Calculations on Mg4Sc4ZnNi (Cmmm) with PBEsol yield a cell volume V of 406.2 Å³ and a number of atoms in the cell of 20.
Calculations on Ir2ZnSi (P4/mmm) with r2SCAN yield a cell volume V of 53.36 Å³ and a number of atoms in the cell of 4.